DFT results

Q: What does r2SCAN+SOC give for tetragonal Ba8Zr3Sb4O24 (I4/mmm)?
A: The VB spin splitting is 0.00 meV, the spin-splitting parameter α of the valence band is 0.00 eV Å, the CB spin splitting is 0.00 meV and the conduction-band spin-splitting coefficient α is 0.00 eV Å.

Q: What does r2SCAN+SOC give for triclinic C18H15NO3 (P-1)?
A: The VB spin splitting is 0.00 meV, the spin-splitting parameter α of the valence band is 0.00 eV Å, the CB spin splitting is 0.00 meV and the conduction-band spin-splitting coefficient α is 0.00 eV Å.

Q: What does r2SCAN+SOC give for RbGe3As3 (Pnma)?
A: The VB spin splitting is 0.00 meV, the spin-splitting parameter α of the valence band is 0.00 eV Å, the CB spin splitting is 0.00 meV and the conduction-band spin-splitting coefficient α is 0.00 eV Å.

Q: What does r2SCAN+SOC give for orthorhombic Cs3HSe (Pmmn)?
A: The VB spin splitting is 0.00 meV, the spin-splitting parameter α of the valence band is 0.00 eV Å, the CB spin splitting is 0.00 meV and the conduction-band spin-splitting coefficient α is 0.00 eV Å.

Q: What does r2SCAN+SOC give for Ca2SiSe4 (Ama2)?
A: The VB spin splitting is 4 meV, the spin-splitting parameter α of the valence band is 0.14 eV Å and the CB spin splitting is 0.00 meV.

Task: estimate the r2SCAN+SOC result for C14H12Cl2Te2 (C2/c).
Answer: VB spin splitting 0.00 meV, spin-splitting parameter α of the valence band 0.00 eV Å, CB spin splitting 0.00 meV and conduction-band spin-splitting coefficient α 0.00 eV Å

Q: What does r2SCAN+SOC give for hexagonal BaCa2In6O12 (P-6)?
A: The VB spin splitting is 0.00 meV and the CB spin splitting is 0.00 meV.

Q: What does r2SCAN+SOC give for rhombohedral Ta2Mo2O11 (R-3m)?
A: The VB spin splitting is 0.00 meV, the spin-splitting parameter α of the valence band is 0.00 eV Å, the CB spin splitting is 0.00 meV and the conduction-band spin-splitting coefficient α is 0.00 eV Å.